Calculated properties

Crystal, Space group, Functional, DMFT resistivity at 600 K [micro-ohm cm], DMFT thermopower in the paramagnetic state at 600 K [μV/K]
tetragonal FePt3Be2, No. 123, "r2SCAN+DMFT at 600 K with a fixed double counting, paramagnetic, with an assumed rate for phonons", 96, 10